We ran r2SCAN meta-GGA on strontium ruthenium silver nitride (Sr2RuAgN) (P4/mmm) and found that its strontium 4d density of states at the Fermi energy per eV per strontium atom is 0.35, its ruthenium 4d density of states at the Fermi energy per eV per ruthenium atom is 0.63, its silver 4d density of states at the Fermi energy per eV per silver atom is 0.015 and its nitrogen 2p density of states at the Fermi energy per eV per nitrogen atom is 0.18.
When MgAuIn intermetallic (F-43m) is calculated with r2SCAN meta-GGA, the average QTAIM atomic volume of Mg is 7.0 Å^3, the average QTAIM atomic volume of Au is 35.0 Å^3 and the average QTAIM atomic volume of In is 25.2 Å^3.